{"formula": "potassium triiodide (KI3)", "sg": "Amm2, No. 38", "xc": "DFT-r2SCAN", "unit cell volume [Å³]": 404.2, "number of atoms in the cell": 8, "volume per atom [Å³]": 50.53}
{"formula": "CrVZr2As2", "sg": "Pmc21, No. 26", "xc": "DFT-r2SCAN", "unit cell volume [Å³]": 202.0, "number of formula units Z": 2, "volume per atom [Å³]": 16.83}